Hf2Ni2Bi3 (R3m) / LDA / magnetic moment: 0.00 μB per formula unit
ScSiBi4 (P-1) / r²SCAN+rVV10 / magnetic moment: 0.00 μB per formula unit